{"compound": "Cd0.75Sn0.25Se", "space_group": "P63mc, no. 186", "system": "random substitutional alloy", "method": "r2SCAN+rVV10", "remark": "The cell didn't keep the structure that is given, since its atoms moved up to 1.1 Å from their sites, so its values are those of a distorted form", "average Cd–Se bond length [angstrom]": 2.65, "average Sn–Se bond length [angstrom]": 2.89}
{"compound": "In0.75Bi0.25N", "space_group": "P63mc, no. 186", "system": "random substitutional alloy", "method": "r2SCAN meta-GGA", "remark": "The cell didn't keep the structure that is given, since its atoms moved up to 1.4 Å from their sites, so its values are those of a distorted form", "average In–N bond length [angstrom]": 2.18, "average Bi–N bond length [angstrom]": 2.38}